With r²SCAN+U+rVV10 with the gap of HSE06, with independent particles, we obtain for perovskite calcium manganese oxide (Pnma) a film k at 248 nm of 1.66 and a film RI at 248 nm of 2.40.